First-principles data

According to DFT-r2SCAN, rhombohedral Tl2ZrW3O12 in R-3m has a calculated Eg^dir of 3.09 eV and a calculated band gap including spin-orbit coupling of 2.89 eV.